- Cmcm V2B3(010) on Pnnm FeAs2(101): r2SCAN+rVV10 minimum atom–atom distance between film and substrate 2.29 Å, interface dipole -0.45 eV
- BiTi8O7(010) deposited on SrCuAs(10-12): r2SCAN+rVV10 minimum atom–atom distance between film and substrate 2.65 Å, interface dipole 0.03 eV
- SrPd2(100) deposited on RbAlF4(001): r2SCAN+rVV10 minimum atom–atom distance between film and substrate 2.47 Å, interface dipole 3.35 eV
- Dy(10-10) deposited on KNbO3(100): r2SCAN+rVV10 minimum atom–atom distance between film and substrate 2.12 Å, interface dipole 1.22 eV
- α-W(110) deposited on CuCl(110): r2SCAN+rVV10 minimum atom–atom distance between film and substrate 2.54 Å, interface dipole 0.289 eV
- Ag(100) deposited on ScB12(100), coincidence cell 2: r2SCAN+rVV10 minimum atom–atom distance between film and substrate 2.26 Å
- W5Si3(100) deposited on SiO2(001) (I-42d): r2SCAN+rVV10 minimum atom–atom distance between film and substrate 2.16 Å, interface dipole 0.15 eV
- NbIr(101) deposited on AlGaN2(100) [wurtzite (11-20)]: r2SCAN+rVV10 minimum atom–atom distance between film and substrate 1.99 Å, interface dipole -0.13 eV